orthorhombic V$_{2}$Ru$_{3}$Ge (Cmmm) by r2SCAN meta-GGA => ρ × λ (worst axis) 32.4 ×10⁻¹⁶ Ω m², spin polarisation of the current 63 %
Sr$_{0.5}$Ca$_{0.5}$TiO$_{3}$/NaSbO$_{3}$ heterostructure on a (001) NaSbO$_{3}$ substrate by a dielectric-dependent hybrid + SOC (remark: this method failed a lab check: barrier for electrons) => conduction-band edge of the second layer above that of the first layer -1.053 eV
cubic YScZnAl (F$\bar{4}$3m) by r2SCAN meta-GGA => C$_{11}$ 104 GPa, C$_{12}$ 57.2 GPa, C$_{44}$ 74.5 GPa
PaSe2BrCl (P-1) by r²SCAN+rVV10 => magnitude of the Cl quadrupole coupling constant 8.76 MHz, highest Cl NQR frequency 5.01 MHz